Calculated properties

formula & space group & system & functional & lowest Γ-point phonon frequency excluding acoustic modes (imaginary reported as negative) [cm^-1] \\
\hline
Hf3TiRh4P4 & P-43m & on the lattice of Hf3TiRh4As4 & PET-OMat-S (machine-learned potential) & 96.54 \\